* BeCdS₄Zn₂ (P3m1), +4.5% shear strain between [1-100] and [0001]: HSE06+BSE refractive index at λ = 589 nm from the Bethe–Salpeter equation 2.554
* GeHfMn (I4/mmm): r2SCAN meta-GGA average imaginary part of the interband relative permittivity (800–2500 nm) 26